Formula, Space group, Functional, Unit cell volume (Z = 4) [Å³], Volume per atom [Å³]
orthorhombic CsMnTcF6, "Imma, no. 74", DFT (r2SCAN), 609.1, 16.92